Computed values

ScCdInO4 [R3m] was studied in PBE, where its unit cell volume (hexagonal axes, Z = 3) equals 301.3 Å³ and its volume per atom equals 14.35 Å³.

CsNa2As [Pmmn] was studied in r2SCAN+rVV10, where its conventional cell volume (8 atoms) equals 264.9 Å³.

Within PET-OMat-S (machine-learned potential), In3Al3P2Sb4 [Cm] is found to have a unit cell volume (Z = 2) of 711.6 Å³ and a volume per atom of 29.65 Å³.

BaGe2P2 [I4/mmm] was studied in PW91, where its unit-cell volume equals 244.3 Å³ and its number of atoms in the cell equals 10.